{"compound": "NiTiTeO6", "space_group": "P312", "system": "temperature: 300", "method": "r2SCAN+U", "four-phonon scattering fraction for heat-carrying modes at room temperature from the Boltzmann transport equation with r2SCAN+U [%]": 5.6, "mean free path at which the normalized cumulative κph reaches 0.5 at room temperature in r²SCAN+U BTE calculations [nm]": 34.7}
{"compound": "tetragonal MgNiO2", "space_group": "No. 123", "system": "temperature: 300, grain: 20", "method": "r2SCAN+U", "four-phonon scattering fraction for heat-carrying modes at room temperature from the Boltzmann transport equation with r2SCAN+U [%]": 7.5, "mean free path at which the normalized cumulative κph reaches 0.5 at room temperature in r²SCAN+U BTE calculations [nm]": 275.7}
{"compound": "monoclinic Mg4VO5", "space_group": "No. 12", "system": "temperature: 300", "method": "r2SCAN+U", "four-phonon scattering fraction for heat-carrying modes at room temperature from the Boltzmann transport equation with r2SCAN+U [%]": 6.5, "mean free path at which the normalized cumulative κph reaches 0.5 at room temperature in r²SCAN+U BTE calculations [nm]": 47.3}
{"compound": "orthorhombic MoF4", "space_group": "No. 43", "system": "temperature: 300", "method": "r2SCAN+U", "four-phonon scattering fraction for heat-carrying modes at room temperature from the Boltzmann transport equation with r2SCAN+U [%]": 23.4, "mean free path at which the normalized cumulative κph reaches 0.5 at room temperature in r²SCAN+U BTE calculations [nm]": 13.3}